Simulation summary

r2SCAN+rVV10 predicts that NiS2 (space group P21/c) has a permittivity at 633 nm (ε1) of 10 and a permittivity at 633 nm (ε2) of 11.
r2SCAN gives AmCuOSe (space group P4/nmm) a permittivity at 633 nm (ε1) of 7.0 and a permittivity at 633 nm (ε2) of 1.0.
r2SCAN predicts that AlVMn2 (space group P4/mmm) has a permittivity at 633 nm (ε1) of 4.9 and a permittivity at 633 nm (ε2) of 20.
r2SCAN+rVV10 gives Y2GeSb (space group Cmcm) a permittivity at 633 nm (ε1) of 8.8 and a permittivity at 633 nm (ε2) of 13.
r2SCAN predicts that Ir3Ru3Hf2 (space group Pmmm) has a permittivity at 633 nm (ε1) of -11 and a permittivity at 633 nm (ε2) of 23.
r2SCAN predicts that NdNiGe2 (space group Cmcm) has a permittivity at 633 nm (ε1) of 2.3 and a permittivity at 633 nm (ε2) of 17.
r2SCAN gives Ga2Ni2Sc (space group I4/mmm) a permittivity at 633 nm (ε1) of -4.5 and a permittivity at 633 nm (ε2) of 13.
r2SCAN gives In3Ag8Sr3 (space group Immm) a permittivity at 633 nm (ε1) of -15 and a permittivity at 633 nm (ε2) of 13.
r2SCAN gives Zr3ScC2Te2 (space group P3m1) a permittivity at 633 nm (ε1) of 2.8 and a permittivity at 633 nm (ε2) of 11.
r2SCAN gives PdGa6Ge2 (space group P-62m) a permittivity at 633 nm (ε1) of -28 and a permittivity at 633 nm (ε2) of 36.
r2SCAN gives RhPd2Sb (space group F-43m) a permittivity at 633 nm (ε1) of -7.4 and a permittivity at 633 nm (ε2) of 13.
r2SCAN gives Zr3NiIr2Zn3 (space group P-62m) a permittivity at 633 nm (ε1) of 5.7 and a permittivity at 633 nm (ε2) of 22.
r2SCAN predicts that Zn5Ir6Nb (space group Cmmm) has a permittivity at 633 nm (ε1) of 7.5 and a permittivity at 633 nm (ε2) of 19.
r2SCAN gives BaScZn10 (space group Pmmm) a permittivity at 633 nm (ε1) of -2.3 and a permittivity at 633 nm (ε2) of 27.
r2SCAN predicts that Zn3AuNi2Zr2Hf (space group Amm2) has a permittivity at 633 nm (ε1) of 8.1 and a permittivity at 633 nm (ε2) of 35.
r2SCAN gives ScHfNiPt (space group F-43m) a permittivity at 633 nm (ε1) of -0.27 and a permittivity at 633 nm (ε2) of 8.9.
r2SCAN gives Sn2Ga3PtY3 (space group P-62m) a permittivity at 633 nm (ε1) of 8.6 and a permittivity at 633 nm (ε2) of 25.
r2SCAN predicts that CaPt2Si2 (space group I4/mmm) has a permittivity at 633 nm (ε1) of -12 and a permittivity at 633 nm (ε2) of 18.
r2SCAN predicts that Sn4PdRh3Ca2 (space group P-4m2) has a permittivity at 633 nm (ε1) of -7.4 and a permittivity at 633 nm (ε2) of 10.
r2SCAN predicts that Zn6ZrY2 (space group P6/mmm) has a permittivity at 633 nm (ε1) of -5.6 and a permittivity at 633 nm (ε2) of 14.
r2SCAN predicts that Al4GaAg8 (space group Amm2) has a permittivity at 633 nm (ε1) of -12 and a permittivity at 633 nm (ε2) of 20.
r2SCAN predicts that WNi (space group P21/m) has a permittivity at 633 nm (ε1) of 4.3 and a permittivity at 633 nm (ε2) of 25.
r2SCAN predicts that HfMgY2N (space group P4/mmm) has a permittivity at 633 nm (ε1) of 3.4 and a permittivity at 633 nm (ε2) of 15.
r2SCAN predicts that hcp copper has a permittivity at 633 nm (ε1) of -12 and a permittivity at 633 nm (ε2) of 15.